compound, symmetry, method, remark, net moment [μB/formula unit]
MnRh6In5, Cmmm, DFT (r2SCAN), the magnetic order is undecided, 0.00
NdMg2La, Fm-3m, DFT (r2SCAN), not the ground state, 4.60
K2Cu3Se4O12, P-1, r2SCAN+U, -, 0.00
YbNaS2, R-3m, RPBE, in its own antiferromagnetic order, 0.00
LaCs2Br5, P21/m, r2SCAN+rVV10, -, 0.00
GeMo2N4, Fdd2, DFT (r2SCAN), -, 0.00
Eu2O2(SO4), C2/c, DFT (LDA), -, 12.00
NbCuS2, R3m, DFT-PBEsol, -, 0.00
Ni6Co, C2/m, DFT (LDA), another spin order may be lower, 5.26
Ni4GdSi, Cmmm, DFT (r2SCAN), the magnetic order is undecided, 7.10
PtMn2N, I-4m2, DFT (r2SCAN), -, 0.00
MnFePtGa, F-43m, DFT (r2SCAN), another spin order may be lower, 6.15